* Cd₈Be₃O₁₁ in Cc, No. 9: DD-RSH-CAM with spin-orbit coupling theoretical energy by which the lowest direct gap exceeds the band gap with the DD-RSH-CAM functional 0.00 eV